Simulation summary

Calculations on RaCaGdBiO6 in C2/c with r2SCAN meta-GGA yield a V_zz(Ra) of 14.5 ×10²¹ V/m², an EFG asymmetry parameter η at the Ra site of 0.81, a V_zz(Ca) of -4.32 ×10²¹ V/m², an EFG asymmetry parameter η at the Ca site of 0.24, an absolute value of eQV_zz/h at the calcium nucleus of 4.26 MHz and a highest Ca NQR frequency of 0.908 MHz.
Calculations on orthorhombic LaBTeO₅ in Pbca, #61 with r2SCAN meta-GGA yield a V_zz(La) of 5.59 ×10²¹ V/m², an EFG asymmetry parameter η at the La site of 0.91, an absolute value of eQV_zz/h at the lanthanum nucleus of 27.8 MHz, a highest La NQR frequency of 5.43 MHz, a V_zz(B) of 2.61 ×10²¹ V/m² and an EFG asymmetry parameter η at the B site of 0.38.
Calculations on rhombohedral Zr₃N in R-3c, #167 with r2SCAN meta-GGA yield a V_zz(Zr) of -10.6 ×10²¹ V/m², an EFG asymmetry parameter η at the Zr site of 0.39, an absolute value of eQV_zz/h at the zirconium nucleus of 44.9 MHz, a highest Zr NQR frequency of 13.1 MHz, a V_zz(N) of -0.25 ×10²¹ V/m² and an EFG asymmetry parameter η at the N site of 0.00.
With r2SCAN+U, we obtain for triclinic MoVEu₂O₆ in P-1, #2 a V_zz(V) of -6.01 ×10²¹ V/m², an EFG asymmetry parameter η at the V site of 0.36, an absolute value of eQV_zz/h at the vanadium nucleus of 7.56 MHz, a highest V NQR frequency of 1.60 MHz, a V_zz(Mo) of -7.89 ×10²¹ V/m² and an EFG asymmetry parameter η at the Mo site of 0.41.
Calculations on orthorhombic Al₄Ni₂YLa in Amm2, #38 with r2SCAN meta-GGA yield a V_zz(La) of -12.9 ×10²¹ V/m², an EFG asymmetry parameter η at the La site of 0.97, an absolute value of eQV_zz/h at the lanthanum nucleus of 64.2 MHz, a highest La NQR frequency of 12.4 MHz, a V_zz(Y) of -8.75 ×10²¹ V/m² and an EFG asymmetry parameter η at the Y site of 0.81.
Calculations on tetragonal Ga₂RhHf₂ in P4/mbm, #127 with r2SCAN meta-GGA yield a V_zz(Ga) of 2.44 ×10²¹ V/m², an EFG asymmetry parameter η at the Ga site of 0.50, an absolute value of eQV_zz/h at the gallium nucleus of 10.1 MHz and a highest Ga NQR frequency of 5.26 MHz.
With r2SCAN+U+rVV10, we obtain for monoclinic TiInMgCl₆ in Cc, #9 a V_zz(Mg) of 0.091 ×10²¹ V/m², an EFG asymmetry parameter η at the Mg site of 0.95, an absolute value of eQV_zz/h at the magnesium nucleus of 0.437 MHz, a highest Mg NQR frequency of 0.117 MHz, a V_zz(In) of -1.90 ×10²¹ V/m² and an EFG asymmetry parameter η at the In site of 0.13.
With r2SCAN meta-GGA, we obtain for monoclinic Ti₂Rb₂O₅ in C2/m, #12 a V_zz(Rb) of -5.41 ×10²¹ V/m², an EFG asymmetry parameter η at the Rb site of 0.12, an absolute value of eQV_zz/h at the rubidium nucleus of 17.5 MHz, a highest Rb NQR frequency of 8.75 MHz, a V_zz(Ti) of -1.72 ×10²¹ V/m² and an EFG asymmetry parameter η at the Ti site of 0.33.
With r2SCAN meta-GGA, we obtain for monoclinic Pd₂Ni₂Ti₂HfAs₄ in Pm, #6 a V_zz(Hf) of -11.9 ×10²¹ V/m², an EFG asymmetry parameter η at the Hf site of 0.72, an absolute value of eQV_zz/h at the hafnium nucleus of 969 MHz and a highest Hf NQR frequency of 196 MHz.
Calculations on tetragonal In₃ZnSc₄ in P4/mmm, #123 with r2SCAN meta-GGA yield a V_zz(Zn) of 3.16 ×10²¹ V/m², an EFG asymmetry parameter η at the Zn site of 0.00, an absolute value of eQV_zz/h at the zinc nucleus of 9.31 MHz and a highest Zn NQR frequency of 2.79 MHz.
Calculations on C18H13N3O in P-1 with r2SCAN+rVV10 yield a V_zz(O) of -14.2 ×10²¹ V/m², an EFG asymmetry parameter η at the O site of 0.35, an absolute value of eQV_zz/h at the oxygen nucleus of 8.78 MHz and a highest O NQR frequency of 2.57 MHz.
With r2SCAN meta-GGA, we obtain for Sc8Co2In in Imm2 a V_zz(Co) of 3.65 ×10²¹ V/m², an EFG asymmetry parameter η at the Co site of 0.70, an absolute value of eQV_zz/h at the cobalt nucleus of 37.1 MHz, a highest Co NQR frequency of 7.54 MHz, a V_zz(In) of -6.63 ×10²¹ V/m² and an EFG asymmetry parameter η at the In site of 0.73.
With r2SCAN meta-GGA, we obtain for SrNiAsH in P4/nmm a V_zz(Sr) of 0.82 ×10²¹ V/m², an EFG asymmetry parameter η at the Sr site of 0.00, an absolute value of eQV_zz/h at the strontium nucleus of 6.02 MHz, a highest Sr NQR frequency of 1.00 MHz, a V_zz(Ni) of 1.14 ×10²¹ V/m² and an EFG asymmetry parameter η at the Ni site of 0.00.
With r2SCAN meta-GGA, we obtain for orthorhombic Na₂IO₄H in Pmn2₁, #31 a V_zz(Na) of -0.99 ×10²¹ V/m², an EFG asymmetry parameter η at the Na site of 0.47, an absolute value of eQV_zz/h at the sodium nucleus of 2.50 MHz, a highest Na NQR frequency of 1.30 MHz, a V_zz(H) of 4.43 ×10²¹ V/m² and an EFG asymmetry parameter η at the H site of 0.04.
With r2SCAN meta-GGA, we obtain for La5CuTi2O7S5 in Pnma a V_zz(Cu) of -0.70 ×10²¹ V/m², an EFG asymmetry parameter η at the Cu site of 0.14, an absolute value of eQV_zz/h at the copper nucleus of 3.72 MHz and a highest Cu NQR frequency of 1.87 MHz.
Calculations on tetragonal Pt₃MgBa₂Ge₄ in P-4m2, #115 with r2SCAN meta-GGA yield a V_zz(Ba) of 4.43 ×10²¹ V/m², an EFG asymmetry parameter η at the Ba site of 0.79, an absolute value of eQV_zz/h at the barium nucleus of 25.3 MHz, a highest Ba NQR frequency of 13.9 MHz, a V_zz(Mg) of -0.17 ×10²¹ V/m² and an EFG asymmetry parameter η at the Mg site of 0.00.